First-principles data

MgZnSSe (space group R3m) by MACE-MPA-0 (machine-learned potential) -> unit cell volume (hexagonal axes) 566.3 Å³, number of formula units Z 6
V3O4 (space group I41/amd) by r2SCANh -> volume of the conventional unit cell (Z = 4) 297.9 Å³
Gd7Ni8SbO16 (space group P-1) by r²SCAN -> volume of the unit cell (32 atoms) 510.7 Å³
CuHg2GaTe3S (space group Cm) by HSE06 -> unit cell volume 462.0 Å³, number of atoms in the cell 16